Calculations on Y5NiPb3 (P63/mcm) with r2SCAN yield a cell volume of 486.4 Å³, a number of formula units Z of 2 and a volume per atom of 27.02 Å³.
With PBEsol, we obtain for Zn2Si2P2SbAs (No. 1) a unit-cell volume of 169.5 Å³ and a number of atoms in the cell of 8.
With PET-MAD-S 1.6+D3(BJ) (machine-learned potential), we obtain for Sr2NH (No. 166) a unit cell volume (hexagonal axes, Z = 3) of 232.8 Å³.
Calculations on RbKNaAs (P63mc) with r2SCAN yield a cell volume V (Z = 2) of 273.4 Å³ and a volume per atom of 34.18 Å³.
Calculations on AgAu4Pd (No. 187) with EAM (force field) yield a volume of the conventional unit cell (Z = 1) of 101.2 Å³ and a volume per atom of 16.86 Å³.
With MACE-MPA-0 (machine-learned potential), we obtain for Mg2Ti2Ir2InAl (No. 115) a volume of the unit cell of 128.7 Å³ and a number of formula units Z of 1.
With PBEsol, we obtain for ZrTa3Si4 (Pmm2) a unit-cell volume of 129.2 Å³ and a number of atoms in the cell of 8.
With r2SCAN, we obtain for KSnBr2F (P21) a cell volume V (Z = 2) of 316.6 Å³.
Calculations on HfZr3O8 (No. 1) with r2SCAN yield a unit cell volume of 136.0 Å³ and a number of formula units Z of 1.
Calculations on roaldite (Fe4N) with LDA yield a unit cell volume (Z = 1) of 47.55 Å³.
Calculations on γ-Zn3P2O8 (No. 14) with MACE-MPA-0 (machine-learned potential) yield a unit-cell volume (26 atoms) of 336.3 Å³ and a volume per atom of 12.93 Å³.
With PBE, we obtain for Au a volume of the unit cell of 72.92 Å³ and a number of atoms in the cell of 4.